Simulation summary

DFT-PBEsol predicts that monoclinic YScGe2O7 in C2, no. 5 has a unit-cell volume (22 atoms) of 287.0 Å³.

DFT-PBEsol predicts that triclinic Mg3Zn3S2Se2Te2 in P1, no. 1 has a unit cell volume (12 atoms) of 298.5 Å³ and a volume per atom of 24.88 Å³.

DFT-r2SCAN predicts that orthorhombic Co2CuGe2 in Pmma, no. 51 has a cell volume of 125.9 Å³, a number of atoms in the cell of 10 and a volume per atom of 12.59 Å³.

r²SCAN0 gives triclinic Li4Sn2Se3STe2 in P1, no. 1 a conventional cell volume of 323.8 Å³, a number of formula units Z of 1 and a volume per atom of 26.98 Å³.

mBEEF predicts that rhombohedral RbAlC2O6 in R-3, no. 148 has a unit cell volume (hexagonal axes, 30 atoms) of 371.1 Å³.

DFT-PBEsol predicts that monoclinic SrH2PbO2Br2 in Cm, no. 8 has a cell volume of 301.6 Å³ and a number of formula units Z of 2.

vdW-DF2 gives orthorhombic Nb2PtNi in Cmmm, no. 65 a conventional cell volume of 132.6 Å³ and a number of formula units Z of 2.

DFT-r2SCAN predicts that orthorhombic Y4GaCBi in Cmcm, no. 63 has a volume of the conventional unit cell of 716.2 Å³ and a number of formula units Z of 4.

r²SCAN+rVV10 predicts that rhombohedral Ac3SbS3 in R3c, no. 161 has a unit-cell volume (hexagonal axes) of 1205 Å³ and a number of atoms in the cell of 42.

r²SCAN+rVV10 predicts that monoclinic Rb3U2TiTe6 in C2/m, no. 12 has a volume of the unit cell of 873.6 Å³ and a number of formula units Z of 2.

BLYP gives rock-salt PbSe in Fm-3m a unit cell volume of 257.0 Å³, a number of atoms in the cell of 8 and a volume per atom of 32.12 Å³.

DFT-PBEsol gives rhombohedral RbSmSe2 in R-3m, no. 166 a unit cell volume (hexagonal axes) of 374.2 Å³ and a number of atoms in the cell of 12.

HSEsol predicts that D022 niobium trialuminide has a cell volume of 123.9 Å³ and a number of atoms in the cell of 8.

DFT-r2SCAN gives rhombohedral ZnGa4ON4 in R3m, no. 160 a volume of the unit cell (hexagonal axes) of 343.8 Å³ and a number of atoms in the cell of 30.

DFT-PBE predicts that rock-salt TiC in Fm-3m has a cell volume V (Z = 4) of 81.39 Å³.

PET-OMat-S (machine-learned potential) gives orthorhombic Nb3In in Cmmm, no. 65 a volume of the unit cell (Z = 2) of 154.1 Å³.

DFT-PBEsol predicts that MgCdSe2 in Pc has a volume of the conventional unit cell (8 atoms) of 205.7 Å³.

DFT-r2SCAN predicts that orthorhombic SnB2O4 in Pbcn, no. 60 has a unit cell volume of 323.4 Å³, a number of formula units Z of 4 and a volume per atom of 11.55 Å³.

HSE06+D3 predicts that trigonal Bi2Sn5S8 in P-3m1, no. 164 has a volume of the conventional unit cell of 358.2 Å³, a number of formula units Z of 1 and a volume per atom of 23.88 Å³.

PET-OMAD-S (machine-learned potential) predicts that orthorhombic ordered W0.75Mo0.25 in Immm, no. 71 has a conventional cell volume (8 atoms) of 124.9 Å³ and a volume per atom of 15.61 Å³.

DFT-r2SCAN predicts that rhombohedral Ra3Lu4O9 in R-3m, no. 166 has a cell volume V (hexagonal axes) of 796.8 Å³ and a number of formula units Z of 3.

DFT-r2SCAN predicts that orthorhombic Sr4Ga3Si in Pmm2, no. 25 has a cell volume of 242.7 Å³ and a number of formula units Z of 1.

PET-OMat-S (machine-learned potential) gives Li2Ba2PBi in P-6m2 a volume of the unit cell of 179.2 Å³ and a number of atoms in the cell of 6.

DFT-r2SCAN predicts that In2ScAlAs4 in R3m has a volume of the unit cell (hexagonal axes, Z = 3) of 647.9 Å³.